Simulation summary

When RbAuH3 [I4/mmm] is calculated with r2SCAN+rVV10, the net magnetic moment per formula unit is 0.00 μB.

When L12 FeNi<sub>3</sub> [Pm-3m] is calculated with rev-vdW-DF2, the total magnetic moment is 4.75 μB per formula unit.

When CrTiN<sub>2</sub> [R-3m] is calculated with DFT (r2SCAN), the total spin moment is 2.03 μB/formula unit.

When KAu<sub>3</sub>S<sub>2</sub> [P-3m1] is calculated with DFT (r2SCAN), the net moment per formula unit is 0.00 μB.

When Pb<sub>3</sub>HfO<sub>8</sub> [P2] is calculated with r2SCAN+rVV10, the net moment per formula unit is 0.00 μB.

When La<sub>7</sub>Ni<sub>3</sub> [P6<sub>3</sub>mc] is calculated with DFT (PBEsol), the net magnetic moment is 0.00 μB per formula unit.

When orthorhombic SrCuO<sub>2</sub> is calculated with vdW-DF-cx, the magnetic moment is 0.00 μB per formula unit.

We ran DFT (LDA) on TiFeCoSn [F-43m] (remark: other calculations of this phase find no net moment) and found that its total spin moment is 1.03 μB/formula unit.

We ran DFT (r2SCAN) on Cs<sub>2</sub>LiMn(CN)<sub>6</sub> [Fm-3m] and found that its total magnetic moment per formula unit is 0.00 μB.

We ran DFT (r2SCAN) on CdGe2Te2Br2 [P-3m1] and found that its total magnetic moment is 0.00 μB/formula unit.

We ran r2SCAN+rVV10 on SrSn<sub>2</sub> [Cmcm] and found that its net moment is 0.00 μB/formula unit.

We ran r2SCAN0 on Mg<sub>7</sub>NiSc<sub>16</sub>O<sub>32</sub> [P-43m] (remark: the magnetic order is undecided) and found that its net moment is 2.00 μB per formula unit.

We ran DFT (r2SCAN) on Sc<sub>3</sub>As<sub>5</sub>O<sub>12</sub> [I-43m] and found that its total spin moment is 0.00 μB per formula unit.

When beta-manganese(IV) oxide [P4<sub>2</sub>/mnm] is calculated with DFT (r2SCAN), the magnetic moment is 0.00 μB per formula unit.

We ran r2SCAN+U+rVV10 on V<sub>2</sub>OCl<sub>4</sub> [C2/m] and found that its net moment per formula unit is 0.00 μB.

We ran DFT (PBE) on Li2NiMn3O8 [R-3m] (remark: not the ground state; doubtful) and found that its net moment is 10.98 μB/formula unit.

We ran r2SCAN+rVV10 on Rb<sub>2</sub>PtH<sub>3</sub>At<sub>3</sub> [P31m] and found that its total magnetic moment per formula unit is 0.00 μB.

We ran r2SCAN+rVV10 on Ca<sub>3</sub>Th<sub>3</sub>Sb<sub>2</sub>Se<sub>6</sub> [R3] and found that its net moment per formula unit is 0.00 μB.

We ran r2SCAN+U on CoVO3 [P-1] and found that its magnetic moment is 0.00 μB per formula unit.

When YNi9Si3 [C2/m] is calculated with DFT (r2SCAN), the net magnetic moment is 0.00 μB per formula unit.

We ran r2SCAN+rVV10 on Y<sub>2</sub>Pt<sub>2</sub>Te<sub>5</sub> [C2/m] and found that its magnetic moment is 0.00 μB/formula unit.

We ran DFT (r2SCAN) on Pd<sub>8</sub>Si [P-31m] and found that its total spin moment is 0.00 μB per formula unit.

We ran DFT (PBE) on γ′-tetranickel nitride and found that its net moment per formula unit is 1.33 μB.

We ran HSE06+D3 on calcite-type vanadium(III) borate and found that its magnetic moment is 2.0 μB per formula unit.

We ran DFT (PBEsol) on VWS3Se [P3m1] (remark: another spin order may be lower) and found that its magnetic moment is 0.76 μB per formula unit.

When CoGa3 [P42/mnm] is calculated with rev-vdW-DF2, the total magnetic moment per formula unit is 0.00 μB.

We ran DFT (r2SCAN) on Rb<sub>6</sub>BaBi<sub>4</sub>Zr<sub>4</sub>O<sub>18</sub> [P2/m] and found that its magnetic moment is 0.00 μB/formula unit.

When LaMn<sub>2</sub>Al<sub>2</sub> [I4/mmm] is calculated with DFT (r2SCAN), the total magnetic moment is 0.00 μB per formula unit.

When FeNiSb<sub>4</sub> [P2/m] is calculated with DFT (r2SCAN), the total magnetic moment per formula unit is 0.00 μB.

We ran DFT (r2SCAN) on LaAu<sub>3</sub>Si<sub>2</sub> [C2/m] and found that its net magnetic moment per formula unit is 0.00 μB.

We ran DFT (r2SCAN) on LaYSi<sub>2</sub> [I4<sub>1</sub>md] and found that its magnetic moment is 0.46 μB/formula unit.

When Cr<sub>4</sub>AgZnSe<sub>8</sub> [F-43m] is calculated with TPSS, the total spin moment is 11.17 μB per formula unit.